Simulation summary

Q: What does DFT-r2SCAN give for Sc2GaAl2 (#127)?
A: The conventional cell volume (Z = 2) is 191.3 Å³ and the volume per atom is 19.13 Å³.

Q: What does PBE+U give for Lu3Eu2Si3 (#193)?
A: The unit cell volume (Z = 2) is 409.9 Å³.

Task: estimate the DFT-PBEsol result for Sr2VWO6 (#225) (remark: not the ground state).
Answer: unit cell volume 472.5 Å³ and number of atoms in the cell 40

Task: estimate the PET-OMat-S (machine-learned potential) result for Ga3Al2PSbAs3 (Cm).
Answer: unit-cell volume 486.2 Å³ and number of formula units Z 2

Task: estimate the MACE-MPA-0 (machine-learned potential) result for ordered Sn0.125Si0.875 (#215).
Answer: cell volume (8 atoms) 177.8 Å³

Task: estimate the DFT (LDA) result for L12 NiPt3 (#221).
Answer: unit-cell volume 55.06 Å³ and number of atoms in the cell 4

Q: What does SevenNet-0 (machine-learned potential) give for Ta2Se5 (#25)?
A: The cell volume V (14 atoms) is 373.6 Å³.

Q: What does DFT-PBE give for Si2CN4 (#41)?
A: The volume of the conventional unit cell (Z = 4) is 379.1 Å³.